Computed values

[r2SCAN meta-GGA] Ca2MgPd5Ga2 (P4/mbm): width of hyperbolic range = 0.00 eV, mean interband ε2 from 800 to 2500 nm = 38
[r2SCAN meta-GGA] Sc3Pd3In2Sn (Amm2, no. 38): formation energy = -0.8 eV per atom
[r²SCAN+rVV10] SrCa2Sb2 (P-3m1, no. 164): electron effective mass = 0.66 electron masses
[r²SCAN+U] Li5Co3O8 (P1): formation energy = -1.7 eV per atom
[r²SCAN+rVV10 with HSE06 band edges] cubic CdSe(110)/cubic K2O(110): valence offset (film less substrate) = 0.29 eV, conduction offset (film less substrate) = -1.54 eV
[r2SCAN meta-GGA] YZnSi (P6_3/mmc, no. 194): interband ε2 (3 eV) = 12, interband ε2 (5 eV) = 10
[DFT (PBEsol)] SnGeSi6 (I-4), 3 + 3 superlattice: volume = 22 Å³ per atom
[HSE06 hybrid DFT] Ra2NF (R-3m, no. 166): calculated band gap = 1.7 eV
[r²SCAN+rVV10] ZnMn3Te4 (P-3m1, no. 164): bulk modulus = 22 GPa
[r2SCAN meta-GGA] Mg3P2 (P42/nmc), at 300 K: lattice thermal conductivity within one 100 nm grain (a) = 3.3 W/(m K), lattice thermal conductivity within one 100 nm grain (b) = 3.3 W/(m K), lattice thermal conductivity within one 100 nm grain (c) = 2.8 W/(m K)
[r2SCAN meta-GGA] AgZn2GaSe4 (I-42m, no. 121) (remark: signs depend on the cell's orientation): piezoelectric strain coefficient (d14) = -2.0 pC/N, piezoelectric strain coefficient (d36) = 0.6 pC/N
[r²SCAN+rVV10 with HSE06 band edges] In2Se3 (Imm2, no. 44), magnesium dopant on an indium site, in the growth regime where the defect forms most readily (remark: further charges may be stable): formation energy with Fermi level in mid gap = 0.63 eV
[r²SCAN+rVV10] C8HF7N2 (P3_2, no. 145): mean Bader charge (C) = 0.71 e, mean Bader charge (H) = 0.54 e, mean Bader charge (N) = -0.78 e, mean Bader charge (F) = -0.66 e
[r2SCAN meta-GGA] Fr3Rb2AtO6 (C2/m): field gradient Vzz (Rb) = 11.0 ×10²¹ V/m², field gradient's asymmetry (Rb) = 0.18, quadrupole coupling size (Rb) = 35.6 MHz, highest NQR line (Rb) = 17.9 MHz, field gradient Vzz (At) = 2.72 ×10²¹ V/m², field gradient's asymmetry (At) = 0.15
[r²SCAN+rVV10] BaIn2Se4 (I422, no. 97): bulk modulus = 30 GPa
[r2SCAN meta-GGA] FeSiB (C2/m, no. 12): mean Bader charge (Fe) = 0.05 e, mean Bader charge (Si) = 0.65 e, mean Bader charge (B) = -0.69 e
[r2SCAN meta-GGA] La2TiPd9 (P4/mmm, no. 123): elastic constant (C11) = 202 GPa, elastic constant (C12) = 103 GPa, elastic constant (C13) = 103 GPa, elastic constant (C33) = 200 GPa, elastic constant (C44) = 57.1 GPa, elastic constant (C66) = 62.7 GPa
[r²SCAN+rVV10] BaLaCuSe3 (Pnma, no. 62): quadrupole coupling size (La) = 17.8 MHz, highest NQR line (La) = 3.79 MHz, field gradient Vzz (Cu) = -1.30 ×10²¹ V/m², field gradient's asymmetry (Cu) = 0.01, quadrupole coupling size (Cu) = 6.94 MHz, highest NQR line (Cu) = 3.47 MHz
[HSE06 hybrid DFT] LiNd2IrO6 (P2_1/c, no. 14) (remark: 4f levels left out): calculated least direct gap = 1.55 eV
[DFT-LDA] cubic TiH2, uniaxially strained by +2% along [110]: density of states within about 0.2 eV of the Fermi level = 0.398 states/eV per atom, energy relative to the unstrained cell = -2.407 meV/atom, uniaxial stress, positive in tension = -0.936 GPa
[r2SCAN meta-GGA] defect chalcopyrite CdGa2S4 (I-4, no. 82), at T = 600 K: lattice thermal conductivity (a) = 3.2 W/(m K), lattice thermal conductivity (b) = 3.2 W/(m K), lattice thermal conductivity (c) = 3.3 W/(m K)
[r²SCAN+rVV10] Ba3InP (C2/m, no. 12): magnetisation = 0.018 T, spin polarisation at Fermi level = 47 %
[r2SCAN meta-GGA] HfPd7 (I4/mmm, no. 139): states at Fermi level with spin-orbit coupling = 0.72 per eV per atom
[r2SCAN meta-GGA] La2UO6 (Immm, no. 71): nearest neighbours (U–O) = 2.14 Å, nearest neighbours (La–O) = 2.44 Å